DFT results

1. Cs3CuS (space group P63/mmc): SevenNet-l3i5 (machine-learned potential) (remark: doubtful: it relaxed to a cell whose proportions differ from the given one's by over 8%) unit cell volume (10 atoms) 544.7 Å³, volume per atom 54.47 Å³
2. Cs2NiPd3F12 (space group C2/m, monoclinic): r2SCAN+U unit cell volume 603.0 Å³, number of atoms in the cell 36
3. Li2AuSn (space group F-43m, cubic): DFT-PBEsol unit cell volume 266.7 Å³, number of atoms in the cell 16
4. MgZn(CN2)2 (space group R-3m, rhombohedral): r2SCAN+rVV10 unit cell volume (hexagonal axes) 254.6 Å³, number of formula units Z 3
5. AlB3N2As2 (space group R3m, rhombohedral): DFT-PBEsol unit cell volume (hexagonal axes, 24 atoms) 265.9 Å³, volume per atom 11.08 Å³
6. SrIrSi3 (space group Fmm2, orthorhombic): DFT-r2SCAN unit cell volume (Z = 4) 365.3 Å³, volume per atom 18.26 Å³
7. KReO4 (space group I41/a): r2SCAN+rVV10 unit cell volume (24 atoms) 391.7 Å³
8. gallium phosphate (space group P6222, hexagonal): DFT-r2SCAN unit cell volume 271.1 Å³, number of atoms in the cell 18
9. V5Cr (space group Cmmm, orthorhombic): DFT-HSE06 (remark: doubtful: it relaxed to a cell whose proportions differ from the given one's by over 8%) unit cell volume 152.5 Å³, number of formula units Z 2, volume per atom 12.71 Å³
10. TaWSi4 (space group F222, orthorhombic): DFT-r2SCAN unit cell volume (Z = 12) 999.4 Å³
11. Ti3SiC2 (space group P63/mmc): DFT-r2SCAN unit cell volume 144.1 Å³, number of atoms in the cell 12
12. Lu2CBr2 (space group R-3m): r2SCAN+rVV10 unit cell volume (hexagonal axes, 15 atoms) 328.9 Å³, volume per atom 21.93 Å³
13. SiSe2 (space group P-3m1): HSE06+D3(BJ) unit cell volume 60.23 Å³, number of atoms in the cell 3, volume per atom 20.08 Å³
14. LaCdZnAl2 (space group I-4m2, tetragonal): BLYP unit cell volume 231.7 Å³, number of formula units Z 2, volume per atom 23.17 Å³
15. rock-salt SnTe (space group Fm-3m): r2SCAN+rVV10 unit cell volume 253.4 Å³, number of formula units Z 4
16. Al2PSb (space group R3m, rhombohedral): PET-MAD-S 1.6 (machine-learned potential) unit cell volume (hexagonal axes) 297.6 Å³, number of formula units Z 3
17. La2Pd2Ag (space group Cmmm, orthorhombic): DFT-r2SCAN unit cell volume 245.5 Å³, number of atoms in the cell 10
18. C18H20N8O2Pd (space group P-1, triclinic): r2SCAN+rVV10 unit cell volume 460.6 Å³, number of formula units Z 1
19. Mg4Bi2N (space group I4/mmm, tetragonal): DFT-PBEsol unit cell volume 282.3 Å³, number of formula units Z 2, volume per atom 20.16 Å³
20. Al2Ga2N2PAs (space group Cm, monoclinic): MACE-MPA-0 (machine-learned potential) (remark: doubtful: it relaxed to a cell whose proportions differ from the given one's by over 8%) unit cell volume 503.8 Å³, number of atoms in the cell 32
21. Sb8Te9 (space group R-3m, rhombohedral): DFT-r2SCAN unit cell volume (hexagonal axes) 1725 Å³, number of atoms in the cell 51, volume per atom 33.82 Å³
22. V6RuPd (space group Pm-3, cubic): DFT-r2SCAN unit cell volume 108.2 Å³, number of formula units Z 1
23. PbCd2S3 (space group Cmmm): PET-OMat-S (machine-learned potential) unit cell volume (12 atoms) 315.7 Å³
24. Sr3NiGa10 (space group Pmmm): DFT-r2SCAN unit cell volume 295.8 Å³, number of formula units Z 1